DFT results

Crystal  Space group  Functional  Mean bond length at the Cu site for 4-fold coordination [Å]
copper silver chloride (CuAgCl₈)  #5  r²SCAN+D3(BJ)  2.230